Simulation summary

Formula & Space group & Functional & Remark & Result \\
\hline
Fe2LaBr8 & No. 8 & r²SCAN+U+rVV10 shifted to the HSE06 gap & - & calculated absorption onset relative to the band gap 0.06 eV; E_onset (direct absorption, α = 10/μm) 2.89 eV; 589 nm absorption coefficient due to k-conserving transitions 2.3 per μm; ideal PCE at 0.5 μm absorber thickness (direct transitions only) 22.5 % \\
calcium magnesium silicide & No. 62 & r²SCAN shifted to the HSE06 gap & - & calculated absorption onset relative to the band gap 0.80 eV; E_onset (direct absorption, α = 10/μm) 1.62 eV; 589 nm absorption coefficient due to k-conserving transitions 58 per μm; ideal PCE at 0.5 μm absorber thickness (direct transitions only) 3.1 % \\
C8H20I4N2O2Pb & No. 15 & r²SCAN+rVV10 shifted to the HSE06 gap & - & calculated absorption onset relative to the band gap 0.01 eV; E_onset (direct absorption, α = 10/μm) 2.91 eV; 589 nm absorption coefficient due to k-conserving transitions 0.00 per μm; ideal PCE at 0.5 μm absorber thickness (direct transitions only) 12.6 % \\
PrCeO2Te & No. 107 & r²SCAN shifted to the HSE06 gap & 4f levels left out & calculated absorption onset relative to the band gap 0.40 eV; E_onset (direct absorption, α = 10/μm) 3.04 eV; 589 nm absorption coefficient due to k-conserving transitions 0.00 per μm; ideal PCE at 0.5 μm absorber thickness (direct transitions only) 5.3 % \\
Ga2InBiS6 & No. 15 & r²SCAN shifted to the HSE06 gap & - & calculated absorption onset relative to the band gap 0.44 eV; E_onset (direct absorption, α = 10/μm) 2.86 eV; 589 nm absorption coefficient due to k-conserving transitions 0.00 per μm; ideal PCE at 0.5 μm absorber thickness (direct transitions only) 8.6 % \\
NiAg4TeO6 & No. 2 & r²SCAN+U shifted to the HSE06 gap & - & calculated absorption onset relative to the band gap 0.87 eV; E_onset (direct absorption, α = 10/μm) 3.75 eV; 589 nm absorption coefficient due to k-conserving transitions 0.55 per μm; ideal PCE at 0.5 μm absorber thickness (direct transitions only) 12.0 % \\
ThEuSi2O7 & No. 5 & r²SCAN shifted to the HSE06 gap & - & calculated absorption onset relative to the band gap 0.69 eV; E_onset (direct absorption, α = 10/μm) 3.24 eV; 589 nm absorption coefficient due to k-conserving transitions 0.00 per μm; ideal PCE at 0.5 μm absorber thickness (direct transitions only) 6.8 % \\
Ru6Bi4O19 & No. 1 & r²SCAN shifted to the HSE06 gap & - & calculated absorption onset relative to the band gap 0.00 eV; E_onset (direct absorption, α = 10/μm) 0.95 eV; 589 nm absorption coefficient due to k-conserving transitions 33 per μm; ideal PCE at 0.5 μm absorber thickness (direct transitions only) 30.4 % \\
PtK2C2 & No. 164 & r²SCAN shifted to the HSE06 gap & - & calculated absorption onset relative to the band gap 0.04 eV; E_onset (direct absorption, α = 10/μm) 1.73 eV; ideal PCE at 0.5 μm absorber thickness (direct transitions only) 28.8 % \\
YTaNi2Sn2 & Pmn21 & r²SCAN shifted to the HSE06 gap & - & calculated absorption onset relative to the band gap 0.46 eV; E_onset (direct absorption, α = 10/μm) 1.21 eV; 589 nm absorption coefficient due to k-conserving transitions 47 per μm; ideal PCE at 0.5 μm absorber thickness (direct transitions only) 8.9 % \\
La5Nb2O12 & C2/m & r²SCAN shifted to the HSE06 gap & - & calculated absorption onset relative to the band gap 0.02 eV; E_onset (direct absorption, α = 10/μm) 1.87 eV; 589 nm absorption coefficient due to k-conserving transitions 0.00 per μm; ideal PCE at 0.5 μm absorber thickness (direct transitions only) 8.9 % \\
U2AcTl3Te6 & No. 12 & r²SCAN+rVV10 shifted to the HSE06 gap & - & calculated absorption onset relative to the band gap 0.37 eV; E_onset (direct absorption, α = 10/μm) 1.41 eV; 589 nm absorption coefficient due to k-conserving transitions 8.8 per μm; ideal PCE at 0.5 μm absorber thickness (direct transitions only) 22.1 % \\
technetium tetrachloride & No. 61 & r²SCAN+rVV10 shifted to the HSE06 gap & - & calculated absorption onset relative to the band gap 0.03 eV; E_onset (direct absorption, α = 10/μm) 3.13 eV; 589 nm absorption coefficient due to k-conserving transitions 0.00 per μm; ideal PCE at 0.5 μm absorber thickness (direct transitions only) 8.2 % \\
ZrFeLi4O6 & No. 5 & r²SCAN+U shifted to the HSE06 gap & - & calculated absorption onset relative to the band gap 0.30 eV; E_onset (direct absorption, α = 10/μm) 1.98 eV; ideal PCE at 0.5 μm absorber thickness (direct transitions only) 11.6 % \\
KPbPaS4 & Imma & r²SCAN+rVV10 shifted to the HSE06 gap & - & calculated absorption onset relative to the band gap 0.33 eV; E_onset (direct absorption, α = 10/μm) 3.11 eV; 589 nm absorption coefficient due to k-conserving transitions 0.00 per μm; ideal PCE at 0.5 μm absorber thickness (direct transitions only) 5.9 % \\
URbCs2Cl6 & No. 59 & r²SCAN+U shifted to the HSE06 gap & - & calculated absorption onset relative to the band gap 0.35 eV; E_onset (direct absorption, α = 10/μm) 3.23 eV; 589 nm absorption coefficient due to k-conserving transitions 0.00 per μm; ideal PCE at 0.5 μm absorber thickness (direct transitions only) 3.7 % \\
Bi4SrS7 & No. 8 & r²SCAN shifted to the HSE06 gap with spin–orbit coupling & - & calculated absorption onset relative to the band gap 0.28 eV; E_onset (direct absorption, α = 10/μm) 2.00 eV; 589 nm absorption coefficient due to k-conserving transitions 12 per μm; ideal PCE at 0.5 μm absorber thickness (direct transitions only) 23.1 % \\
Tl2TcI2Br4 & C2/m & r²SCAN+rVV10 shifted to the HSE06 gap & - & calculated absorption onset relative to the band gap 0.21 eV; E_onset (direct absorption, α = 10/μm) 2.35 eV; 589 nm absorption coefficient due to k-conserving transitions 0.00 per μm; ideal PCE at 0.5 μm absorber thickness (direct transitions only) 16.8 % \\
BiLa2O5 & No. 5 & r²SCAN shifted to the HSE06 gap & - & calculated absorption onset relative to the band gap 0.56 eV; E_onset (direct absorption, α = 10/μm) 2.89 eV; 589 nm absorption coefficient due to k-conserving transitions 0.00 per μm; ideal PCE at 0.5 μm absorber thickness (direct transitions only) 8.6 % \\
Na2P3 & No. 69 & r²SCAN shifted to the HSE06 gap & - & calculated absorption onset relative to the band gap 0.70 eV; E_onset (direct absorption, α = 10/μm) 1.73 eV; 589 nm absorption coefficient due to k-conserving transitions 25 per μm; ideal PCE at 0.5 μm absorber thickness (direct transitions only) 12.2 % \\
Sr2Ba2Sb3 & No. 12 & r²SCAN+rVV10 shifted to the HSE06 gap & - & calculated absorption onset relative to the band gap 0.14 eV; E_onset (direct absorption, α = 10/μm) 1.83 eV; 589 nm absorption coefficient due to k-conserving transitions 17 per μm; ideal PCE at 0.5 μm absorber thickness (direct transitions only) 27.9 % \\
MoGa2O6 & No. 136 & r²SCAN shifted to the HSE06 gap & - & calculated absorption onset relative to the band gap 0.87 eV; E_onset (direct absorption, α = 10/μm) 3.53 eV; 589 nm absorption coefficient due to k-conserving transitions 0.00 per μm; ideal PCE at 0.5 μm absorber thickness (direct transitions only) 4.8 % \\
PbCeAg2Br8 & P-1 & r²SCAN+rVV10 shifted to the HSE06 gap & - & calculated absorption onset relative to the band gap 0.18 eV; E_onset (direct absorption, α = 10/μm) 2.16 eV; 589 nm absorption coefficient due to k-conserving transitions 8.5 per μm; ideal PCE at 0.5 μm absorber thickness (direct transitions only) 27.7 % \\
Co2Ac3NaO9 & No. 150 & r²SCAN+U shifted to the HSE06 gap & - & calculated absorption onset relative to the band gap 0.29 eV; E_onset (direct absorption, α = 10/μm) 2.83 eV; 589 nm absorption coefficient due to k-conserving transitions 0.00 per μm; ideal PCE at 0.5 μm absorber thickness (direct transitions only) 9.1 % \\
C18H20N4O4 & No. 1 & r²SCAN+rVV10 shifted to the HSE06 gap & - & calculated absorption onset relative to the band gap 0.16 eV; E_onset (direct absorption, α = 10/μm) 3.10 eV; 589 nm absorption coefficient due to k-conserving transitions 0.00 per μm \\
GaGeSbSe & No. 156 & r²SCAN+rVV10 shifted to the HSE06 gap & - & calculated absorption onset relative to the band gap 0.02 eV; E_onset (direct absorption, α = 10/μm) 2.03 eV; 589 nm absorption coefficient due to k-conserving transitions 16 per μm; ideal PCE at 0.5 μm absorber thickness (direct transitions only) 21.2 % \\
Pb2Se4H2 & No. 1 & r²SCAN+rVV10 shifted to the HSE06 gap & - & calculated absorption onset relative to the band gap 0.09 eV; E_onset (direct absorption, α = 10/μm) 2.27 eV; 589 nm absorption coefficient due to k-conserving transitions 5.9 per μm; ideal PCE at 0.5 μm absorber thickness (direct transitions only) 28.7 % \\
Li3Y2ScSe6 & C2/m & r²SCAN shifted to the HSE06 gap & - & calculated absorption onset relative to the band gap 0.93 eV; E_onset (direct absorption, α = 10/μm) 3.37 eV; 589 nm absorption coefficient due to k-conserving transitions 0.00 per μm; ideal PCE at 0.5 μm absorber thickness (direct transitions only) 2.1 % \\
Li2BaPH & Cmcm & r²SCAN shifted to the HSE06 gap & - & calculated absorption onset relative to the band gap 0.36 eV; E_onset (direct absorption, α = 10/μm) 2.78 eV; 589 nm absorption coefficient due to k-conserving transitions 0.57 per μm; ideal PCE at 0.5 μm absorber thickness (direct transitions only) 15.5 % \\
UPbBa2S6 & No. 12 & r²SCAN shifted to the HSE06 gap with spin–orbit coupling & - & calculated absorption onset relative to the band gap 0.35 eV; E_onset (direct absorption, α = 10/μm) 2.18 eV; 589 nm absorption coefficient due to k-conserving transitions 5.9 per μm; ideal PCE at 0.5 μm absorber thickness (direct transitions only) 21.9 % \\
PuNa2F8 & No. 139 & r²SCAN shifted to the HSE06 gap & - & calculated absorption onset relative to the band gap 0.10 eV; E_onset (direct absorption, α = 10/μm) 3.54 eV; 589 nm absorption coefficient due to k-conserving transitions 0.00 per μm; ideal PCE at 0.5 μm absorber thickness (direct transitions only) 4.8 % \\
BaSr2OsO6(O2) & P2/m & r²SCAN shifted to the HSE06 gap & - & calculated absorption onset relative to the band gap 0.07 eV; E_onset (direct absorption, α = 10/μm) 1.57 eV; 589 nm absorption coefficient due to k-conserving transitions 10 per μm; ideal PCE at 0.5 μm absorber thickness (direct transitions only) 30.2 % \\